Simulation summary

| formula | space group | system | functional | remark | result |
|---|---|---|---|---|---|
| O as an interstitial at the interface of C49-TiSi2(021) on Si(110) | - | 0.6×10¹⁴ per cm² | r2SCAN | another sort of site lies lower; the contact is strongly strained; an idealized interface; this method failed its lab check | ΔE_seg (bulk Si → interface) -1.63 eV; E_interface − E_bulk(C49-TiSi₂) of the dopant -3.37 eV |
| HgGaBr | P3m1 | - | r²SCAN+rVV10 | - | number of electrons in occupied 5d states per Hg atom 9.9; occupied Hg 5d band center relative to the Fermi level -7.34 eV; number of electrons in occupied 4s states per Ga atom 1.9; occupied Ga 4s band center relative to the Fermi level -5.28 eV; number of electrons in occupied 4p states per Ga atom 1.4; number of electrons in occupied 4p states per Br atom 5.3 |
| CdTe (110) covered by CuInSe₂ (110) | - | - | r²SCAN+rVV10 | - | W_sep 0.329 J m-2; shortest interfacial contact distance 2.70 Å; interface dipole 0.387 eV |
| Pb₃Mn₅V₂O₁₆ | P3̄m1 | - | r²SCAN+U | - | pressure coefficient of the highest-frequency mode 2.0 cm-1/GPa; Grüneisen parameter γi of the highest-wavenumber mode 0.28; minimum mode Grüneisen parameter γ_min (ω ≥ 50 cm-1) -0.29; B0 125 GPa |
| MgFeCrO₄ | Imma | - | r²SCAN+U | - | magnetic moment 0.29 μB/atom |
| K₂TaBr₆ | Fm3̄m | (001) biaxial strain, ε∥ = +1.5%, ε⊥ = 0 | LDA | - | near-Fermi-level density of states (DOS, window half-width ≈ 0.2 eV) 0.964 states/eV per atom |
| 1L-WTeSe/1L-MoTe₂ | - | - | HSE06 with r²SCAN's spin-orbit shift | - | theoretical band gap of MoTe₂ 1.37 eV; theoretical band gap of WTeSe 1.49 eV |
| CO₂ | Pbcn | at 0.5 GPa | r2SCAN | doubtful | direction-averaged hole mass mh (harmonic mean) 3.230 mₑ |
| ScCu₂Zn₁₀ | Fmmm | - | r2SCAN | - | width of the hyperbolic frequency range 0.00 eV; mean interband ε″ (800–2500 nm) 47 |
| YIrSi₂ | Immm | - | r2SCAN | - | mean Y Bader volume 14.4 Å^3; mean Ir Bader volume 24.6 Å^3; mean Si Bader volume 15.9 Å^3 |
| AgHg2GaS4 | I-42m | La on Hg's site | HSE06 | - | (+/0) thermodynamic transition level above the valence band edge 1.19 eV; (+/0) thermodynamic transition level below the conduction band edge 0.00 eV |
| CaYMg₁₄ | P6̄m2 | - | r2SCAN | - | density of states at the Fermi energy 0.46 per eV per atom |
| Ti₄ZnC₃ | P6₃/mmc | spin-orbit: if heavy | phonons alone in r²SCAN, at 300 K | - | phonon contribution to the electrical resistivity at room temperature 23.44 μΩ-cm; electron mean free path λ at room temperature (r2SCAN, with any SOC correction) 10.7 nm |
| CaGe₃S₄ | Cmcm | - | HSE06+SOC | - | relaxation-time-normalized electrical conductivity of the undoped crystal parallel to the a axis at 600 K 2.9e-05 ×10¹⁸ per Ω m s; relaxation-time-normalized electrical conductivity of the undoped crystal parallel to the a axis at 900 K 0.0027 ×10¹⁸ per Ω m s; σbb/τ at zero doping and T = 600 K 6.1e-05 ×10¹⁸ per Ω m s; σbb/τ at zero doping and T = 900 K 0.0045 ×10¹⁸ per Ω m s; intrinsic σ/τ along c at 600 K 0.00017 ×10¹⁸ per Ω m s; intrinsic σ/τ along c at 900 K 0.011 ×10¹⁸ per Ω m s |
| ScInGa2 | P4/mmm | - | r2SCAN | - | In quadrupolar coupling magnitude 184 MHz; highest nuclear quadrupole resonance frequency of indium 30.6 MHz; EFG Vzz (Ga) 6.74 ×10²¹ V/m²; Ga-site field-gradient asymmetry parameter 0.28; Ga quadrupolar coupling magnitude 27.9 MHz; highest nuclear quadrupole resonance frequency of gallium 14.1 MHz |
| F-43m AlAs(110) on Fm-3m PbSe(100) | - | - | r²SCAN+rVV10 | - | W_sep 0.48 J m-2; shortest interfacial contact distance 2.42 Å; interface dipole 1.14 eV |
| CsGeON | Pca2₁ | - | r2SCAN | - | number of electrons in occupied 5p states per Cs atom 5.9; occupied Cs 5p band center relative to the valence band maximum -7.59 eV; number of electrons in occupied 4s states per Ge atom 0.7; occupied Ge 4s band center relative to the valence band maximum -8.17 eV; number of electrons in occupied 4p states per Ge atom 1.2; occupied Ge 4p band center relative to the valence band maximum -3.87 eV |
| K2SnI6 | P4/mnc | - | PBEsol | - | total energy with respect to the Fm3̄m structure -25.73 meV atom⁻¹ |
| Gd₅Bi₃ | P6₃/mcm | - | r²SCAN+rVV10 | - | stiffness coefficient c11 113 GPa; stiffness coefficient c12 49.6 GPa; stiffness coefficient c13 25.6 GPa; stiffness coefficient c33 114 GPa; stiffness coefficient c44 22.3 GPa |
| crystalline Ta₃Pb–a-ZrO₂ interface | - | - | r²SCAN with HSE06 band edges | a learned potential made the glass; doubtful | hole barrier height 4.191 eV |
| double perovskite Ba₂MgWO₆ | - | - | r2SCAN | - | r2SCAN-BTE phonon thermal conductivity at room temperature, maximised over all directions 7.60 W/(m K) |
| ZnSO4·7H2O | P212121 | - | r2SCAN | - | second-order elastic constant C44 11.8 GPa; second-order elastic constant C66 19.0 GPa |
| V₅Mo | P3̄m1 | - | r2SCAN | - | bulk resistivity times mean free path along the axis where the product is largest 9.09 ×10⁻¹⁶ Ω m² |
| Mg₃Nb₂O₈ | C2/m | -1.5% uniaxial deformation along [001] | HISS | - | wavenumber of the lowest-lying optical phonon at the Brillouin zone centre (negative if imaginary) 128.1 1/cm |
| Ga₁₂Al₆Ge | R3̄ | - | r2SCAN | - | N_4s(EF) of Ga in states/(eV·Ga atom) 0.10; N_4p(EF) of Ga in states/(eV·Ga atom) 0.28; N_3p(EF) of Al in states/(eV·Al atom) 0.20; N_4s(EF) of Ge in states/(eV·Ge atom) 0.088; N_4p(EF) of Ge in states/(eV·Ge atom) 0.31 |
| Ca₂Ni₂Rh₃B₄ | Fmmm | - | r2SCAN | - | shear modulus 61.6 GPa; Young modulus 165 GPa; Poisson's ratio ν 0.34; D_calc 6.37 g/cm^3; incompressibility K 167 GPa; universal anisotropic index 0.88 |
| Y₂TaNbSi₂ | P4̄m2 | - | r²SCAN+D3(BJ)+SOC | - | near-Fermi-level density of states (DOS, window half-width ≈ 0.4 eV) 0.728 states/eV per atom |
| amorphous Si₂₈.₃Mg₁₃.₃O₃₅N₂₃.₃ | - | - | r²SCAN with HSE06's shift | a learned potential made the glass | theoretical optical gap E_opt from Tauc extrapolation 4.948 eV; refractive index n at λ = 633 nm 1.748 |
| Cd₂Zn₃Te₅ | I4̄m2 | +2.4% shear deformation between [100] and [001] | r2SCAN | - | wavenumber of the lowest-lying optical phonon at the Brillouin zone centre (negative if imaginary) 32.43 1/cm |
| YNi₄Pt | F4̄3m | - | r2SCAN | - | ε2 at 3 eV excluding the intraband (Drude) term 9.8; ε2 at 5 eV excluding the intraband (Drude) term 8.0 |
| NiInIO₆ | P4₂nm | - | r²SCAN shifted to the HSE06 gap | - | theoretical absorption onset energy minus bandgap 0.85 eV; energy at which direct absorption first reaches 10 per micrometre 4.14 eV; coefficient of direct absorption for 589 nm light 0.00 per μm; ideal PCE at 0.5 μm absorber thickness (direct transitions only) 2.4 % |
| HfV₂Rh₉ | P3̄m1 | (0001) biaxial strain, ε∥ = +1.6%, ε⊥ = 0 | MACE-MPA-0 (machine-learned potential) | - | wavenumber of the lowest-lying optical phonon at the Brillouin zone centre (negative if imaginary) 70.93 1/cm |